When VMoSb₄ in #8 is calculated with r2SCAN meta-GGA, the B0 is 92 GPa.
When Pd15P2 in R-3 is calculated with r2SCAN meta-GGA, the B0 is 162 GPa.